Computed values

B2O3 (I-43d) was studied in r2SCAN meta-GGA, where its high-frequency dielectric constant ε∞ equals 2.93, its minimum optical vibrational frequency equals 233 cm^-1, its highest optical phonon frequency for q → 0 including the nonanalytic term equals 1416 cm^-1 and its Reststrahlen band width (Re ε < 0) within 770–1250 cm⁻¹ equals 210 cm^-1.